In5AlN6 (Pm)
functional: DFT-HSE06
unit-cell volume: 174.7 Å³
number of formula units Z: 1
volume per atom: 14.55 Å³

Ge2InSbTe5 (P3m1)
functional: r2SCAN+rVV10
unit cell volume (9 atoms): 267.2 Å³